{"formula": "Y2ErAuZn2", "sg": "P-3m1", "xc": "r2SCAN", "cell volume [Å³]": 135.2, "number of formula units Z": 1}
{"formula": "CsCl-type AuTi", "xc": "PBEsol", "cell volume (Z = 1) [Å³]": 33.65}